Mn2RuSi (space group F-43m)
functional: LDA
remark: doubtful
DOS near EF (about ±0.2 eV): 0.411 states/eV per atom
⟨vF⟩: 2.127 10⁵ m/s
spin polarisation near the Fermi level: 92.35 %
largest atomic spin magnetic moment: 2.772 μ_B